orthorhombic PtZnGa (Pnma, orthorhombic) by MS2 -> magnetic moment 0.00 μB per formula unit
hexagonal Ba4Al5 (P63/mmc, hexagonal) by r²SCAN -> net magnetic moment 0.84 μB per formula unit
Re2Se4Cl5 (P1) by rev-vdW-DF2 (remark: another spin order may be lower) -> net magnetic moment 1.00 μB per formula unit
PbSnF4 (Pmmn) by r2SCAN+rVV10 -> net magnetic moment per formula unit 0.00 μB